Compound  Symmetry  Method  Result
LaNi₂Pt  R3̄m  DFT-r2SCAN  ρλ along the worst axis 31.9 ×10⁻¹⁶ Ω m²
BaSr₂In₄  Immm  DFT-r2SCAN  ρλ along the worst axis 85.7 ×10⁻¹⁶ Ω m²
Sc4MnRh5  P4/mmm  DFT-r2SCAN  ρλ along the worst axis 22.5 ×10⁻¹⁶ Ω m²; transport spin polarization P_t -2 %
La₂Mg₄RhIr  Amm2  DFT-r2SCAN  ρλ along the worst axis 38.3 ×10⁻¹⁶ Ω m²
Mg₄NiZn  I4/mcm  DFT-r2SCAN  ρλ along the worst axis 14.5 ×10⁻¹⁶ Ω m²
Hf₃Co₈In  P3m1  DFT-r2SCAN  ρλ along the worst axis 17.8 ×10⁻¹⁶ Ω m²; transport spin polarization P_t 16 %
YRh₄B₄  P4₂/n  DFT-r2SCAN  ρλ along the worst axis 44.6 ×10⁻¹⁶ Ω m²
Ta₃Nb₄Mo₂  C2/m  DFT-r2SCAN  ρλ along the worst axis 7.97 ×10⁻¹⁶ Ω m²